zinc blende GaSb | DFT (LDA) | unit cell volume (8 atoms) 221.3 Å³
hexagonal CsRbSc$_2$I$_6$ (P6$_3$/mmc) | r2SCAN+rVV10 | unit cell volume 791.2 Å³ | number of formula units Z 2 | volume per atom 39.56 Å³
tetragonal Pd$_{10}$AlGaAs$_2$ (I4/mmm) | DFT-PBEsol | unit cell volume 421.7 Å³ | number of formula units Z 2 | volume per atom 15.06 Å³
h-BN | GFN1-xTB (tight binding) | unit cell volume 36.73 Å³ | number of atoms in the cell 4
TiWS3Se (P3m1) | GFN1-xTB (tight binding) (remark: doubtful: it relaxed to a cell whose proportions differ from the given one's by over 8%) | unit cell volume (12 atoms) 207.2 Å³
SC16 GaAs (Pa$\bar{3}$) | DFT-PBEsol | unit cell volume 332.4 Å³ | number of atoms in the cell 16 | volume per atom 20.77 Å³
monoclinic Rb$_2$Tl$_2$Al$_3$F$_{13}$ (P2$_1$/m) | r2SCAN+rVV10 | unit cell volume (40 atoms) 621.2 Å³
MgPt2In (P4/mmm) | DFT-r2SCAN | unit cell volume 66.08 Å³ | number of formula units Z 1
Ga2In2STeSe2 (Pm) | PET-MAD-S 1.6+D3(BJ) (machine-learned potential) | unit cell volume 221.7 Å³ | number of formula units Z 1
triclinic Cu$_5$Te$_2$F (P1) | r2SCAN+rVV10 | unit cell volume (Z = 9) 1228 Å³
trigonal Mg$_6$Se$_2$STe$_3$ (P31m) | revTPSS | unit cell volume 352.8 Å³ | number of formula units Z 1
hemimorphite (Zn$_4$Si$_2$O$_7$(OH)$_2$·H$_2$O) | rVV10 | unit cell volume 474.8 Å³ | number of formula units Z 2